NiAs-type chromium monotelluride (space group P6$_{3}$/mmc, No. 194) by revTPSS -> magnetic moment 3.94 μB per formula unit
tetragonal CdAg$_{5}$Eu (space group I$\bar{4}$m2, No. 119) by r2SCAN -> magnetic moment 7.24 μB per formula unit
rhombohedral PdCo (space group R$\bar{3}$m, No. 166) by PBEsol -> magnetic moment per formula unit 2.14 μB
trigonal Pt$_{2}$V$_{2}$Se$_{5}$Te$_{3}$ (space group P3m1, No. 156) by rVV10+SOC (remark: another spin order may be lower) -> net moment 2.51 μB/formula unit
triclinic C$_{13}$H$_{11}$CuN$_{3}$O$_{6}$ (space group P$\bar{1}$, No. 2) by r2SCAN+rVV10 -> magnetic moment per formula unit 1.00 μB
triclinic V$_{15}$TiO$_{24}$ (space group P1, No. 1) by r2SCAN+U (remark: the magnetic order is undecided) -> total spin moment 5.00 μB/formula unit
trigonal CrHf$_{4}$C$_{3}$P$_{2}$ (space group P$\bar{3}$m1, No. 164) by r2SCAN -> magnetic moment per formula unit 0.00 μB
tetragonal CoCuS$_{2}$ (space group I$\bar{4}$2d, No. 122) by r2SCAN -> magnetic moment per formula unit 0.00 μB
trigonal Co$_{2}$Ni$_{3}$Ru (space group P3m1, No. 156) by rSCAN (remark: another spin order may be lower) -> total spin moment per formula unit 6.75 μB
CrTe2 (space group Pa-3) by LDA (remark: other calculations of this phase find no net moment) -> net magnetic moment 2.33 μB/formula unit
orthorhombic Ni$_{3}$CoPt$_{4}$Mn (space group Imm2, No. 44) by PBEsol (remark: another spin order may be lower) -> magnetic moment per formula unit 7.97 μB
trigonal CoFe$_{2}$Mn (space group P3m1, No. 156) by WC (remark: another spin order may be lower) -> total magnetic moment 1.66 μB per formula unit